First-principles data

orthorhombic BaMgGe in Cmcm by SevenNet-0 (machine-learned potential) → cell volume 381.4 Å³, number of formula units Z 4, volume per atom 31.79 Å³
rhombohedral Ca<sub>2</sub>Al<sub>3</sub>GaB<sub>4</sub>O<sub>14</sub> in R3 by MACE-MPA-0 (machine-learned potential) → cell volume V (hexagonal axes) 980.7 Å³, number of formula units Z 3, volume per atom 13.62 Å³
cubic Cs<sub>2</sub>NaScI<sub>6</sub> in Fm-3m by MACE-MPA-0 (machine-learned potential) → cell volume 1813 Å³, number of atoms in the cell 40
triclinic NH<sub>4</sub>Se<sub>3</sub>F in P-1 by r2SCAN+D4 → volume of the conventional unit cell (18 atoms) 264.2 Å³, volume per atom 14.68 Å³
monoclinic K<sub>3</sub>Pu<sub>2</sub>SbTe<sub>6</sub> in C2/m by r2SCAN+rVV10 → unit cell volume (Z = 2) 869.0 Å³
trigonal W<sub>3</sub>MoSi<sub>2</sub>C<sub>6</sub> in P3m1 by r2SCAN meta-GGA → unit cell volume 143.1 Å³, number of formula units Z 1
orthorhombic YNiCu in Pmma by r2SCAN meta-GGA → unit cell volume 106.1 Å³, number of atoms in the cell 6
Ba2SeI2 in R-3m by r2SCAN+rVV10 → unit-cell volume (hexagonal axes, 15 atoms) 664.1 Å³, volume per atom 44.27 Å³